Simulation summary

HSE06 run on ScPtPdIn (space group F-43m, no. 216) finished: unit cell volume (Z = 4) = 279.9 Å³, volume per atom = 17.49 Å³
PET-OMAD-S (machine-learned potential) run on RuLiGa2 (space group Fm-3m, no. 225) finished: unit cell volume (16 atoms) = 214.0 Å³
r2SCAN+U+rVV10 run on Na2VBr2Cl2 (space group Cmmm, no. 65) finished: unit cell volume = 344.8 Å³, number of formula units Z = 2
PET-MAD-S 1.6 (machine-learned potential) run on CuGe2N3 (space group Cmc2_1, no. 36) finished: unit cell volume = 268.1 Å³, number of atoms in the cell = 24
r2SCAN run on HfZrN2 (space group C2/m, no. 12) finished: unit cell volume (16 atoms) = 189.4 Å³
rVV10 run on Bi3InS6 (space group R3m, no. 160) finished: unit cell volume (hexagonal axes, Z = 3) = 776.5 Å³
SevenNet-0 (machine-learned potential) run on BaCaMnZn2As2O2 (space group I4mm, no. 107) finished: unit cell volume = 340.1 Å³, number of atoms in the cell = 18
PBEsol run on In3Al2NSb4 (space group Imm2, no. 44) finished: unit cell volume = 543.7 Å³, number of atoms in the cell = 20
rev-vdW-DF2 run on PdPbCl6 (space group R-3m, no. 166) finished: unit cell volume (hexagonal axes, 24 atoms) = 641.8 Å³
PBEsol+D3(BJ) run on Li6CdCl8 (space group Fm-3m, no. 225) finished: unit cell volume = 1032 Å³, number of atoms in the cell = 60
Hartree-Fock run on CaSO2 (space group Aea2, no. 41) finished: unit cell volume (Z = 4) = 243.9 Å³
PET-OMat-S (machine-learned potential) run on SrPtAs (space group P6_3/mmc, no. 194) finished: unit cell volume = 145.2 Å³, number of formula units Z = 2, volume per atom = 24.20 Å³
PBE0 run on cubic diamond (carbon) finished: unit cell volume (8 atoms) = 44.56 Å³
HSE06 run on Ca2Ag2ZnNi7 (space group Pm, no. 6) finished: unit cell volume = 172.1 Å³, number of atoms in the cell = 12, volume per atom = 14.34 Å³
MEAM (force field) run on Fe2Co3Ni3 (space group P-4m2, no. 115) finished: unit cell volume (Z = 1) = 90.31 Å³
PBE+D4 run on Cd3S2Se (space group C2, no. 5) finished: unit cell volume = 264.0 Å³, number of formula units Z = 2
BEEF-vdW run on NdPt2 (space group Fd-3m) finished: unit cell volume (24 atoms) = 484.1 Å³, volume per atom = 20.17 Å³
r2SCAN run on Y3Ru2Au (space group P4/mmm) finished: unit cell volume = 124.2 Å³, number of formula units Z = 1
PBE+U run on half-Heusler YNiSb finished: unit cell volume (12 atoms) = 259.9 Å³
PBEsol run on HfVGa (space group Imma) finished: unit cell volume (Z = 4) = 192.4 Å³, volume per atom = 16.04 Å³
r2SCAN+rVV10 run on K2PbCl6 (potassium hexachloroplumbate) (space group P-3m1, no. 164) finished: unit cell volume (9 atoms) = 248.1 Å³, volume per atom = 27.56 Å³
GFN1-xTB (tight binding) run on In4PAs3 (space group Amm2) finished: unit cell volume = 442.5 Å³, number of atoms in the cell = 16
PET-OMat-S+D3(BJ) (machine-learned potential) run on SiH2Br2 (space group C2/c) finished: unit cell volume (Z = 8) = 876.7 Å³, volume per atom = 21.92 Å³
r2SCAN+rVV10 run on CsCuF3 (space group P4/mbm, no. 127) finished: unit cell volume (10 atoms) = 156.6 Å³